orthorhombic Zr₂TaRu₆In₃ (space group Cmmm, #65) by PET-OMAD-S (machine-learned potential) => unit cell volume 389.1 Å³, number of atoms in the cell 24
cubic Ba₂CuSeO₆ (space group Fm-3m, #225) by r²SCAN => unit cell volume (40 atoms) 505.3 Å³
Ca2Pd2In3 (space group C2/m) by PET-OMat-S (machine-learned potential) => unit cell volume (14 atoms) 330.0 Å³
monoclinic ordered Sc₀.₂₅In₀.₅Al₀.₂₅N (space group P2/m, #10) by MACE-MPA-0 (machine-learned potential) => unit cell volume (8 atoms) 92.22 Å³
Rh5Zn2In33Ga4 (space group P4) by r²SCAN => unit cell volume (44 atoms) 1014 Å³
monoclinic BaSr₅In₂Ga₂Sn₄ (space group C2, #5) by MACE-MPA-0 (machine-learned potential) => unit cell volume 934.8 Å³, number of formula units Z 2, volume per atom 33.38 Å³
rhombohedral Li₂Ni₃₁O₃₂ (space group R-3m, #166) by r²SCAN => unit cell volume (hexagonal axes, Z = 3) 1747 Å³
hexagonal BaMn₃Se₄ (space group P6₅22, #179) by r²SCAN => unit cell volume (Z = 6) 1328 Å³
rhombohedral CdSbO₃ (space group R3, #146) by r²SCAN+rVV10 => unit cell volume (hexagonal axes, Z = 6) 400.5 Å³, volume per atom 13.35 Å³
orthorhombic PbGeSSe (space group Pmc2₁, #26) by LAK (remark: doubtful: it relaxed to a cell whose proportions differ from the given one's by over 8%) => unit cell volume (8 atoms) 221.4 Å³, volume per atom 27.67 Å³
triclinic Au₄S₄I₃Br (space group P1, #1) by HSE06+D3(BJ) => unit cell volume 311.5 Å³, number of formula units Z 1
tetragonal TaPd₆Sn (space group P4/mmm, #123) by GGA-PBEsol => unit cell volume 122.7 Å³, number of formula units Z 1